First-principles data

Task: estimate the r2SCAN meta-GGA result for Ge2Sn4Se5Te (P3m1).
Answer: unit cell volume (12 atoms) 327.0 Å³

Q: What does r2SCAN meta-GGA give for palladium indium selenide (Pd2InSe3) (P-3m1, #164)?
A: The conventional cell volume is 254.2 Å³ and the number of formula units Z is 2.

Q: What does r²SCAN+U give for iron titanium oxide (Fe8Ti3O16) (Cc, #9)?
A: The cell volume V is 1193 Å³ and the number of atoms in the cell is 108.

Task: estimate the MACE-MPA-0 (machine-learned potential) result for hafnium ruthenium nitride (HfRu2N3) (P-3m1, #164) (remark: doubtful: it relaxed to a cell whose proportions differ from the given one's by over 8%).
Answer: volume of the conventional unit cell (6 atoms) 63.46 Å³

Q: What does DFT (PBE) give for SrNi2 (Fd-3m)?
A: The cell volume (24 atoms) is 411.6 Å³.

Task: estimate the r2SCAN meta-GGA result for Sr2Pd5Sb2 (P4/mmm).
Answer: unit-cell volume 197.5 Å³ and number of atoms in the cell 9

Q: What does DFT (PBEsol) give for CrNbC2 (Pmm2)?
A: The volume of the conventional unit cell (4 atoms) is 38.93 Å³ and the volume per atom is 9.733 Å³.

Task: estimate the HSE06 hybrid DFT result for WTe3O12 (R-3c).
Answer: cell volume V (hexagonal axes, 96 atoms) 1140 Å³ and volume per atom 11.87 Å³

Q: What does r2SCAN meta-GGA give for Sr2Am(PO4)2 (R-3m)?
A: The unit cell volume (hexagonal axes) is 504.3 Å³, the number of formula units Z is 3 and the volume per atom is 12.93 Å³.

Task: estimate the r2SCAN meta-GGA result for cesium potassium bismuth oxide (CsKBi2O4) (C2, #5).
Answer: volume of the conventional unit cell (16 atoms) 357.9 Å³

Task: estimate the r²SCAN+rVV10 result for the Cs-Au-Ga compound Cs2AuGa7 (R-3m, #166).
Answer: unit cell volume (hexagonal axes, Z = 6) 1747 Å³

Q: What does vdW-DF3-opt2 give for silver zinc gallium sulfide (AgZn2GaS4) (I-42m, #121)?
A: The unit cell volume (16 atoms) is 328.2 Å³ and the volume per atom is 20.51 Å³.

Task: estimate the r²SCAN+rVV10 result for AgGaPoSe (I212121).
Answer: unit cell volume (16 atoms) 453.0 Å³

Task: estimate the r²SCAN+rVV10 result for barium lead iodide (Ba2PbI6) (Immm, #71).
Answer: cell volume 801.9 Å³ and number of formula units Z 2

Task: estimate the HSE06+D3 result for gallium monosulfide (GaS) (R-3m, #166).
Answer: volume of the unit cell (hexagonal axes, 12 atoms) 264.8 Å³

Q: What does HSE06 hybrid DFT give for yttrium scandium aluminum oxide (Y2ScAlO6) (P2_1/c, #14)?
A: The unit cell volume (Z = 2) is 223.0 Å³.

Q: What does PET-OMat-S (machine-learned potential) give for AuCu2AsSeS3 (Cm)?
A: The volume of the conventional unit cell is 333.6 Å³ and the number of atoms in the cell is 16.

Q: What does HSE06 hybrid DFT give for lanthanum palladium zinc silicide (LaPdZn2Si) (Imm2, #44)?
A: The unit cell volume (10 atoms) is 190.5 Å³ and the volume per atom is 19.05 Å³.

Task: estimate the r2SCAN meta-GGA result for epsilon-InNi (P6/mmm, #191).
Answer: unit cell volume (Z = 3) 102.1 Å³ and volume per atom 17.02 Å³

Q: What does HSE06 hybrid DFT give for strontium bismuth bromide (Sr4BiBr5) (C2/m, #12)?
A: The cell volume V is 800.3 Å³ and the number of atoms in the cell is 20.

Q: What does HSE06 hybrid DFT give for the Ti-Ru-Zn compound Ti3Ru4Zn (R-3m, #166)?
A: The cell volume (hexagonal axes) is 335.0 Å³ and the number of atoms in the cell is 24.

Q: What does r2SCAN meta-GGA give for palladium thallium selenide (Pd3Tl2Se2) (R-3m, #166)?
A: The unit-cell volume (hexagonal axes) is 446.7 Å³ and the number of atoms in the cell is 21.

Task: estimate the r2SCAN meta-GGA result for SiGeC2 (P-4m2, #115).
Answer: volume of the unit cell 88.85 Å³ and number of formula units Z 2

Task: estimate the DFT (PBEsol) result for cobalt platinum silicide (Co2PtSi6) (Immm, #71).
Answer: cell volume 243.7 Å³ and number of formula units Z 2